HfS3 [P21/m] by r2SCAN + spin-orbit coupling -> intrinsic thermopower along the most conductive direction at 900 K -272 μV K⁻¹, undoped Seebeck coefficient along the second-best conducting direction at 900 K -614 μV K⁻¹, S (undoped, third-best conducting axis, 900 K) 752 μV K⁻¹
layered LiRhO2 [No. 166] by r2SCAN + spin-orbit coupling -> thermoelectric power of the undoped crystal at 900 K -735 μV K⁻¹
tantalum nickel sulfide (Ta2NiS5) [No. 63] by r2SCAN + spin-orbit coupling (remark: The undoped crystal's own electrons and holes change the coefficient by 10 μV/K or more up to 10²⁰ per cm³ at 300 K, up to 10²⁰ at 600 K and up to 10²¹ at 900 K, and the second set's often at heavier doping and lower temperature too. Those values, of which some even have their sign reversed, hang on the gap, and on giving electrons and holes the same relaxation time. r2SCAN usually makes a gap too narrow. HSE06 gives these bands a gap of 0.46 eV) -> thermoelectric power of the undoped crystal at 300 K -5 μV K⁻¹, thermoelectric power of the undoped crystal at 600 K -12 μV K⁻¹, thermoelectric power of the undoped crystal at 900 K -31 μV K⁻¹
ZrI2 [Pmn21] by HSE06 + spin-orbit coupling -> thermoelectric power of the undoped crystal at 900 K -68 μV K⁻¹
Cu2HgSiTeS3 [No. 8] by r2SCAN + spin-orbit coupling (remark: The undoped crystal's own electrons and holes change the coefficient by 10 μV/K or more up to 10¹⁸ per cm³ at 600 K and up to 10¹⁹ at 900 K, and the second set's often at heavier doping and lower temperature too. Those values, of which some even have their sign reversed, hang on the gap, and on giving electrons and holes the same relaxation time. r2SCAN usually makes a gap too narrow. HSE06 gives these bands a gap of 1.21 eV) -> thermoelectric power of the undoped crystal at 300 K -499 μV K⁻¹, thermoelectric power of the undoped crystal at 600 K -265 μV K⁻¹, thermoelectric power of the undoped crystal at 900 K -194 μV K⁻¹
Bi3InO7 [No. 20] by r2SCAN + spin-orbit coupling (remark: The undoped crystal's own electrons and holes change the coefficient by 10 μV/K or more up to 10¹⁹ per cm³ at 300 K, up to 10²⁰ at 600 K and up to 10²¹ at 900 K, and the second set's often at heavier doping and lower temperature too. Those values, of which some even have their sign reversed, hang on the gap, and on giving electrons and holes the same relaxation time. r2SCAN usually makes a gap too narrow. HSE06 gives these bands a gap of 0.39 eV) -> thermoelectric power of the undoped crystal at 300 K -160 μV K⁻¹, thermoelectric power of the undoped crystal at 600 K -39 μV K⁻¹, thermoelectric power of the undoped crystal at 900 K 0 μV K⁻¹
Sb2OSe2 [No. 12] by r2SCAN + spin-orbit coupling (remark: The undoped crystal's own electrons and holes change the coefficient by 10 μV/K or more up to 10¹⁹ per cm³ at 900 K, and the second set's often at heavier doping and lower temperature too. Those values, of which some even have their sign reversed, hang on the gap, and on giving electrons and holes the same relaxation time. r2SCAN usually makes a gap too narrow. HSE06 gives these bands a gap of 1.35 eV) -> thermoelectric power of the undoped crystal at 600 K -631 μV K⁻¹, thermoelectric power of the undoped crystal at 900 K -479 μV K⁻¹
YNbPd2Sn2 [No. 31] by HSE06 + spin-orbit coupling -> Seebeck tensor component S_cc at 300 K without doping -417 μV K⁻¹, Seebeck tensor component S_cc at 600 K without doping -273 μV K⁻¹, Seebeck tensor component S_cc at 900 K without doping -202 μV K⁻¹
tin diselenide (SnSe2) [No. 166] by r2SCAN + spin-orbit coupling (remark: The undoped crystal's own electrons and holes change the coefficient by 10 μV/K or more up to 10¹⁹ per cm³ at 600 K and up to 10²⁰ at 900 K, and the second set's often at heavier doping and lower temperature too. Those values, of which some even have their sign reversed, hang on the gap, and on giving electrons and holes the same relaxation time. r2SCAN usually makes a gap too narrow. HSE06 gives these bands a gap of 0.95 eV) -> thermopower S (undoped, a direction, 300 K) -556 μV K⁻¹, thermopower S (undoped, a direction, 600 K) -277 μV K⁻¹, thermopower S (undoped, a direction, 900 K) -199 μV K⁻¹, Seebeck tensor component S_cc at 600 K without doping -24 μV K⁻¹, Seebeck tensor component S_cc at 900 K without doping -26 μV K⁻¹
Sr3Al2Ge4 [No. 12] by r2SCAN + spin-orbit coupling (remark: The undoped crystal's own electrons and holes change the coefficient by 10 μV/K or more up to 10¹⁹ per cm³ at 300 K, up to 10²⁰ at 600 K and up to 10²⁰ at 900 K, and the second set's often at heavier doping and lower temperature too. Those values, of which some even have their sign reversed, hang on the overlap, and on giving electrons and holes the same relaxation time. r2SCAN can close a real gap. HSE06 gives these bands no gap) -> S (undoped, third-best conducting axis, 300 K) -46 μV K⁻¹, S (undoped, third-best conducting axis, 600 K) -47 μV K⁻¹, S (undoped, third-best conducting axis, 900 K) -52 μV K⁻¹
Cu2CdGeSe2S2 [No. 5] by r2SCAN + spin-orbit coupling (remark: The undoped crystal's own electrons and holes change the coefficient by 10 μV/K or more up to 10¹⁸ per cm³ at 600 K and up to 10¹⁹ at 900 K, and the second set's often at heavier doping and lower temperature too. Those values, of which some even have their sign reversed, hang on the gap, and on giving electrons and holes the same relaxation time. r2SCAN usually makes a gap too narrow. HSE06 gives these bands a gap of 1.18 eV) -> intrinsic thermopower along the most conductive direction at 300 K -503 μV K⁻¹, intrinsic thermopower along the most conductive direction at 600 K -251 μV K⁻¹, intrinsic thermopower along the most conductive direction at 900 K -169 μV K⁻¹, undoped Seebeck coefficient along the second-best conducting direction at 300 K -529 μV K⁻¹, undoped Seebeck coefficient along the second-best conducting direction at 600 K -239 μV K⁻¹, undoped Seebeck coefficient along the second-best conducting direction at 900 K -148 μV K⁻¹
orthorhombic osmium diboride by r2SCAN + spin-orbit coupling (remark: The undoped crystal's own electrons and holes change the coefficient by 10 μV/K or more up to 10²¹ per cm³ at 300 K, up to 10²¹ at 600 K and up to 10²¹ at 900 K, and the second set's often at heavier doping and lower temperature too. Those values, of which some even have their sign reversed, hang on the overlap, and on giving electrons and holes the same relaxation time. r2SCAN can close a real gap. HSE06 gives these bands no gap) -> thermopower S (undoped, a direction, 300 K) -1 μV K⁻¹, thermopower S (undoped, a direction, 600 K) -2 μV K⁻¹, thermopower S (undoped, a direction, 900 K) -2 μV K⁻¹, thermopower S (undoped, b direction, 300 K) 2 μV K⁻¹, thermopower S (undoped, b direction, 600 K) 3 μV K⁻¹, thermopower S (undoped, b direction, 900 K) 3 μV K⁻¹
NiAs-type magnesium telluride [No. 194] by r2SCAN + spin-orbit coupling (remark: The undoped crystal's own electrons and holes change the coefficient by 10 μV/K or more up to 10¹⁸ per cm³ at 900 K, and the second set's often at heavier doping and lower temperature too. Those values hang on the gap, and on giving electrons and holes the same relaxation time. r2SCAN usually makes a gap too narrow. HSE06 gives these bands a gap of 1.24 eV) -> thermopower S (undoped, a direction, 600 K) -638 μV K⁻¹, thermopower S (undoped, a direction, 900 K) -399 μV K⁻¹, Seebeck tensor component S_cc at 600 K without doping -325 μV K⁻¹, Seebeck tensor component S_cc at 900 K without doping -308 μV K⁻¹
CsPt2Se3 [No. 166] by r2SCAN + spin-orbit coupling (remark: The undoped crystal's own electrons and holes change the coefficient by 10 μV/K or more up to 10¹⁹ per cm³ at 900 K, and the second set's often at heavier doping and lower temperature too. Those values, of which some even have their sign reversed, hang on the gap, and on giving electrons and holes the same relaxation time. r2SCAN usually makes a gap too narrow. HSE06 gives these bands a gap of 1.59 eV) -> thermoelectric power of the undoped crystal at 600 K -660 μV K⁻¹, thermoelectric power of the undoped crystal at 900 K -486 μV K⁻¹
hafnium triselenide (HfSe3) [No. 11] by r2SCAN + spin-orbit coupling (remark: The undoped crystal's own electrons and holes change the coefficient by 10 μV/K or more up to 10¹⁹ per cm³ at 600 K and up to 10²⁰ at 900 K, and the second set's often at heavier doping and lower temperature too. Those values, of which some even have their sign reversed, hang on the gap, and on giving electrons and holes the same relaxation time. r2SCAN usually makes a gap too narrow. HSE06 gives these bands a gap of 0.79 eV) -> thermoelectric power of the undoped crystal at 300 K -275 μV K⁻¹, thermoelectric power of the undoped crystal at 600 K -231 μV K⁻¹, thermoelectric power of the undoped crystal at 900 K -209 μV K⁻¹
Tl2CdGeTe4 [No. 121] by HSE06 + spin-orbit coupling -> thermoelectric power of the undoped crystal at 300 K -138 μV K⁻¹, thermoelectric power of the undoped crystal at 600 K -112 μV K⁻¹, thermoelectric power of the undoped crystal at 900 K -102 μV K⁻¹